Simulation summary

CuMnOSe in P1, #1 by r²SCAN+rVV10 => net moment 0.18 μB per atom
CoPt5Zn4 in P4/mmm, #123 by HSE06 hybrid DFT => net moment 0.28 μB per atom
Zn2TiO4 in I-42d, #122 by r2SCAN meta-GGA => net moment 0.00 μB per atom
TaFe4Au in F-43m, #216 by r2SCAN meta-GGA => net moment 1.50 μB per atom
AgNi2AlO4 in I-42m, #121, under biaxial strain of +2.4% in the (110) plane by r²SCAN+rVV10 => net moment 0.50 μB per atom
FeSiO3 in Pbca by BLYP (remark: in its own antiferromagnetic order) => net moment 0.00 μB per atom
Cs3ReCl8 in P6_3mc, #186 by r²SCAN+rVV10 => net moment 0.17 μB per atom
CuI in Pnma, #62 by r2SCAN meta-GGA => net moment 0.00 μB per atom
TlGe2Te3 in Imm2, #44 by r2SCAN meta-GGA => net moment 0.00 μB per atom
VSn2Se6 in C2/m, +2% uniaxial strain along [010] by MS-PBEl => net moment 0.13 μB per atom
SmHO in F-43m, #216 by r2SCAN meta-GGA (remark: 4f moments left out) => net moment 0.00 μB per atom
BiCuOS in P4/nmm by r²SCAN+rVV10 => net moment 0.00 μB per atom
Cs2CuVO5 in P2_1/m, #11 by r²SCAN+U => net moment 0.00 μB per atom
CaCrOSe in Pmn2_1, #31 by HISS => net moment 0.00 μB per atom
Ca4NH5 in P-3m1, #164 by r²SCAN+rVV10 => net moment 0.00 μB per atom
YB12 in Fm-3m by r2SCAN meta-GGA => net moment 0.00 μB per atom
NaSiNS in Pca21 by r2SCAN meta-GGA => net moment 0.00 μB per atom
Cu2BeSnTe4 in I-4, #82 by HSE06 hybrid DFT => net moment 0.00 μB per atom
SrMnN2 in P2_1/c, #14 by r2SCAN meta-GGA => net moment 0.00 μB per atom
Mg3FeRh4 in Pmmm, #47 by r2SCAN meta-GGA => net moment 0.00 μB per atom
RuPd8 in I4/mmm, #139 by r2SCAN meta-GGA => net moment 0.66 μB per atom
Na3Mn2O6 in C2, #5 by r²SCAN+U => net moment 0.45 μB per atom
Ge5S6 in C2/m, #12 by r²SCAN+D4 => net moment 0.00 μB per atom
ordered BeSe0.5S0.5 in R3m, #160 by HSE06 hybrid DFT => net moment 0.00 μB per atom
Fe3Ni12Pt in P4/mmm by r2SCAN meta-GGA => net moment 1.15 μB per atom
NaHoO2 in R-3m, #166 by DFT-LDA => net moment 1.00 μB per atom
Ag6As4O13F in Cm by r2SCAN meta-GGA (remark: the magnetic order is undecided) => net moment 0.04 μB per atom
SrAlAmO4 in I4mm, #107 by r2SCAN meta-GGA => net moment 0.00 μB per atom
Fe2RuPdP4 in Pm, #6 by r²SCAN+rVV10 => net moment 0.00 μB per atom
BaFeGeO6 in P312, #149, same cell size and shape as BaRuGeO6 by GGA-PBEsol => net moment 0.22 μB per atom
BaMoH6 in R-3m, #166 by PBEsol+SOC => net moment 0.28 μB per atom
Y2MgFe in P4/mmm, #123 by r2SCAN meta-GGA => net moment 0.46 μB per atom